crystal, space group, functional, result
AgGaC₄N₄, "P4̄3m, cubic", PET-OMat-S (machine-learned potential), unit cell volume (Z = 1) 237.1 Å³; volume per atom 23.71 Å³
rock salt yttrium monoantimonide, -, PET-OMAD-S (machine-learned potential), unit cell volume 228.6 Å³; number of formula units Z 4; volume per atom 28.58 Å³
thorium monosilicide, "Pnma, orthorhombic", LDA, unit cell volume (Z = 4) 185.0 Å³; volume per atom 23.13 Å³
Tl₂BaS₂, "R3̄m, rhombohedral", r2SCAN+rVV10, unit cell volume (hexagonal axes) 463.4 Å³; number of formula units Z 3
K₃CS₃Cl, "R3̄c, rhombohedral", r²SCAN, unit cell volume (hexagonal axes) 1324 Å³; number of atoms in the cell 48
Ag₂ZrAl, "Fm3̄m, cubic", r²SCAN, unit cell volume (16 atoms) 287.4 Å³
VMo₁₁, "Immm, orthorhombic", PBEsol, unit cell volume (Z = 2) 363.0 Å³
TiMo, "Cmmm, orthorhombic", SCAN+rVV10, unit cell volume (Z = 2) 62.65 Å³
K3NaH4S4, P1, PET-OMAD-S (machine-learned potential), unit cell volume 332.8 Å³; number of formula units Z 1
ZrAg₅Sb, "P4/mmm, tetragonal", r2SCAN+SOC, unit cell volume (7 atoms) 144.6 Å³
thorium tritelluride, "P2₁/m, monoclinic", SevenNet-l3i5+D3(BJ) (machine-learned potential), unit cell volume 263.8 Å³; number of formula units Z 2
HoCrTeO₆, "P3̄1c, trigonal", r2SCAN+U, unit cell volume 218.5 Å³; number of formula units Z 2
CaPb₄Se₅, "I4/m, tetragonal", r²SCAN, unit cell volume 579.0 Å³; number of atoms in the cell 20; volume per atom 28.95 Å³
Zn₆S₅Se, "P4̄m2, tetragonal", LDA, unit cell volume (Z = 1) 230.4 Å³; volume per atom 19.20 Å³
AgZn2GaS4, Pmn21, r²SCAN, unit cell volume (16 atoms) 328.8 Å³; volume per atom 20.55 Å³
TiMo2AlN4, P3m1, r²SCAN, unit cell volume (8 atoms) 92.89 Å³; volume per atom 11.61 Å³